Simulation summary

Compound; Space group; Case; Functional; Remark; E_surf [J/m^2]
Ta2Pt3S8; Pbam; (120) surface; r2SCAN+rVV10; may be polar; 0.5
AgUF6(001) surface; P42/mcm; -; r2SCAN+rVV10; perhaps lowered by a distortion; 0.3
Y2Ir3Si(20-25) surface; R-3m; -; r²SCAN; -; 1.7
SrCuPtGe2(100) surface; I-4m2; d_slab = 10.7 Å; r²SCAN; -; 1.0
CaBe2P2(0001) surface; P-3m1; -; r²SCAN; -; 0.7
sulvanite-type Cu3TaS4(100) surface; -; -; r²SCAN; -; 0.5
MgIr2; P63/mmc; (10-10) surface; r²SCAN; -; 2.0
La4SnSe3(100) surface; I4/mmm; d_slab = 12.3 Å; r²SCAN; -; 0.5
NbIrSi(001) surface; Pnma; top layer Nb, then Si; r²SCAN; -; 3.0
Fe5BeB2(213) surface; I4/mcm; -; r²SCAN; -; 2.7
BaSrHfGeO6(211) surface; F-43m; -; r²SCAN; -; 1.4
PtAg2(001) surface; P2/m; d_slab = 12.3 Å; PBEsol; -; 1.4
FePd5; Cmmm; (001) surface; r²SCAN; -; 1.8
Mg3La3PdIn2(10-10) surface; P-62m; d_slab = 19.8 Å; HSE06; doubtful: it includes the strain energy of another functional's geometry; 1.0
CrN2; P63/mmc; (0001) surface, no spin; r²SCAN; -; 3.2
TlTe; Fm-3m; (311) surface; r²SCAN; -; 0.2
double perovskite LiSr2OsO6(101) surface; -; -; r²SCAN; -; 0.7
Fe2Co3Ge(10-12) surface; P-3m1; -; r²SCAN; -; 2.2
Ti3AlO(131) surface; Cmcm; -; r²SCAN; -; 2.0
ordered In0.5Al0.5P0.5Sb0.5(11-20) surface; R3m; d_slab = 10.5 Å; HSEsol+SOC; doubtful: it includes the strain energy of another functional's geometry; 0.4
Y2ZnSn(010) surface; P21/m; d_slab = 6.3 Å; PBEsol; -; 1.2
ordered ScTe0.5S0.5(02-21) surface; R3m; -; r²SCAN; -; 0.9
Si3As4O12; C2; (201) surface; r2SCAN+rVV10; perhaps lowered by a distortion; 0.9
Cs9TaAs8I6(121) surface; P4; -; r2SCAN+rVV10; perhaps lowered by a distortion; 0.2
Gd3BiO7; P-1; (102) surface, ending in 3 O over 3 O and O; r²SCAN; -; 0.9
Bi3InS6; Cmc21; (110) surface, ending in S over Bi; r2SCAN+rVV10; -; 0.4
Li2HgO2(11-20) surface; R-3m; -; r²SCAN; -; 0.5
Ir3Zn2Ga; Cmmm; (010) surface, 12.7 Å film; SevenNet-0 (machine-learned potential); -; 1.7
MgLaPd2(10-10) surface; R-3m; d_slab = 7.8 Å; HSE06; doubtful: it includes the strain energy of another functional's geometry; 1.1
Ba3V2O7(001) surface; I4/mmm; top layer BaO, then VO2; r2SCAN+U; The ionisation energy lies outside the usual range, so it may be wrong; 0.3
TaS(0001) surface; R-3m; -; r2SCAN+rVV10; -; 0.2
SrBeSiO4; P4122; (110) surface; r²SCAN; perhaps lowered by a distortion; 1.1